Q: What does r2SCAN meta-GGA give for Ag₇Te₂Br₃ in Cmc2₁, #36?
A: The rigidity modulus is 10 GPa and the Young's modulus is 28 GPa.

Task: estimate the r2SCAN meta-GGA result for CoPt₂Zn in P4/mmm, #123.
Answer: rigidity modulus 86.5 GPa, Poisson ratio 0.32, density 15.5 g/cc, bulk modulus of elasticity 210 GPa and universal anisotropy factor A_U 0.51

Task: estimate the r2SCAN meta-GGA result for K₂Si₄O₉ in P1̄, #2.
Answer: rigidity modulus 18.6 GPa, Young's modulus 44.4 GPa, Poisson ratio 0.19, density 2.35 g/cc, bulk modulus of elasticity 23.5 GPa and universal anisotropy factor A_U 0.93
In experiments on K2Si4O9 (amorphous), the shear modulus is 19.35 GPa and the Young's modulus is 48 GPa. In experiments on K2Si4O9 (phase not stated), the density is 2.335 g/cm³.

Task: estimate the r2SCAN meta-GGA result for Sr₆Mn₂TiGe₃O₁₈ in P3m1, #156.
Answer: rigidity modulus 129 GPa and Young's modulus 316 GPa

Q: What does r2SCAN meta-GGA give for MgZr in P4/nmm, #129?
A: The rigidity modulus is 29.9 GPa, the Young's modulus is 76.5 GPa, the Poisson ratio is 0.28, the density is 4.17 g/cc, the bulk modulus of elasticity is 57.0 GPa and the universal anisotropy factor A_U is 4.6.

Task: estimate the r2SCAN+rVV10 result for CdAsP in Pna21.
Answer: rigidity modulus 26 GPa and Young's modulus 67 GPa

Task: estimate the r2SCAN+rVV10 result for Sn₃Sb in P4/mmm, #123.
Answer: rigidity modulus 23.6 GPa, Young's modulus 62.3 GPa, Poisson ratio 0.32, density 7.01 g/cc, bulk modulus of elasticity 58.3 GPa and universal anisotropy factor A_U 4.3

Q: What does r2SCAN meta-GGA give for hexagonal Laves phase GdOs₂?
A: The rigidity modulus is 49.8 GPa, the Young's modulus is 139 GPa, the Poisson ratio is 0.39, the density is 16.5 g/cc, the bulk modulus of elasticity is 216 GPa and the universal anisotropy factor A_U is 0.05.